Simulation summary

AlSe (P63/mmc) | r2SCAN+rVV10 | volume of the unit cell: 200.3 Å³ | number of atoms in the cell: 8
CdHgZnTe3 (Imm2) | Stillinger-Weber (force field) | unit-cell volume (Z = 2): 382.8 Å³